First-principles data

According to r²SCAN+rVV10, BrOSc (Pmmn) has a vertical distance between the top and bottom atoms of a layer of 5.79 Å, a strain ε of the layer when freed from the bulk of 0.0 %, a bulk interlayer spacing of 8.66 Å and a shortest distance between atoms in adjacent layers of 3.90 Å.